Computed values

[r²SCAN] Cd2As3I [C2/c]: unit cell volume = 653.4 Å³, number of formula units Z = 4, volume per atom = 27.22 Å³
[r²SCAN] Na4Fe2ZnP4 [I-42m]: unit cell volume = 416.5 Å³, number of atoms in the cell = 22
[PBEsol] TiTaRu2 [P4/mmm]: unit cell volume = 59.18 Å³, number of atoms in the cell = 4
[r²SCAN] V3Nb3Ir2 [R32]: unit cell volume (hexagonal axes) = 367.6 Å³, number of atoms in the cell = 24
[vdW-DF-C09] MgTaAu2 [Pmmm]: unit cell volume (4 atoms) = 68.08 Å³, volume per atom = 17.02 Å³
[r²SCAN] KSrCl3 [P4/mbm]: unit cell volume = 331.3 Å³, number of formula units Z = 2, volume per atom = 33.13 Å³
[r²SCAN] Pt2Au2ZrO5 [Pmn21]: unit cell volume = 531.6 Å³, number of atoms in the cell = 40, volume per atom = 13.29 Å³
[r²SCAN] Nb6VGa [Pm-3]: unit cell volume (8 atoms) = 137.8 Å³, volume per atom = 17.22 Å³
[LDA] ZnMgPtSb [F-43m]: unit cell volume (Z = 4) = 279.1 Å³
[PET-OMat-S (machine-learned potential)] MnCr2WO8 [Cmmm] (remark: not the ground state): unit cell volume = 256.8 Å³, number of formula units Z = 2, volume per atom = 10.70 Å³
[r2SCAN+U] Cs3MoO4 [Pnma]: unit cell volume (Z = 4) = 788.2 Å³, volume per atom = 24.63 Å³
[PBEsol] glaserite-type K3NaCr2O8: unit cell volume = 219.8 Å³, number of formula units Z = 1
[rSCAN] Al4P2AsSb [P-42m]: unit cell volume = 184.8 Å³, number of formula units Z = 1
[HSE06] Pb4ZnS3Se2 [I4mm]: unit cell volume = 529.1 Å³, number of atoms in the cell = 20
[r²SCAN] Ru [Pm-3n]: unit cell volume = 111.3 Å³, number of atoms in the cell = 8
[PET-OMat-S (machine-learned potential)] NiAg8 [I4/mmm]: unit cell volume = 305.8 Å³, number of atoms in the cell = 18
[PBEsol] TaPt [P4/mmm]: unit cell volume (Z = 1) = 31.77 Å³
[MACE-MPA-0+D3(BJ) (machine-learned potential)] Al2Te2ClI [P1]: unit cell volume = 199.9 Å³, number of formula units Z = 1
[rev-vdW-DF2] ilmenite MgSnO3: unit cell volume (hexagonal axes, Z = 6) = 344.4 Å³
[r2SCAN0] Ga5AlSb6 [C222]: unit cell volume (Z = 2) = 682.1 Å³
[PET-OMat-S (machine-learned potential)] Zr3VB4 [Pm]: unit cell volume = 99.90 Å³, number of formula units Z = 1
[PBEsol] SrPSe3 [P21/c]: unit cell volume (20 atoms) = 518.8 Å³, volume per atom = 25.94 Å³
[r²SCAN] Mg2ScZn6 [P6/mmm]: unit cell volume = 150.1 Å³, number of formula units Z = 1
[r2SCAN+rVV10] KLaBe3O5 [P3]: unit cell volume (Z = 1) = 122.9 Å³
[HISS+SOC] TaPt2 [I4/mmm]: unit cell volume (6 atoms) = 95.26 Å³, volume per atom = 15.88 Å³
[r2SCAN+rVV10] LaAgSe2 [P21/c]: unit cell volume = 398.7 Å³, number of atoms in the cell = 16
[PBEsol] WMoO5 [Amm2]: unit cell volume = 183.3 Å³, number of formula units Z = 2, volume per atom = 13.09 Å³
[r²SCAN] Pb2SnTiO6 [R3m]: unit cell volume (hexagonal axes, Z = 3) = 392.8 Å³, volume per atom = 13.09 Å³
[PBE] FeGeSi [Ima2]: unit cell volume (Z = 4) = 160.0 Å³
[r²SCAN] MgCuGaSe3 [Cm]: unit cell volume (Z = 2) = 279.5 Å³
[PBEsol] Gd3ScN [Pm-3m]: unit cell volume = 115.4 Å³, number of formula units Z = 1
[HSE06] pyrochlore La2Ti2O7 [Fd-3m]: unit cell volume (Z = 8) = 1122 Å³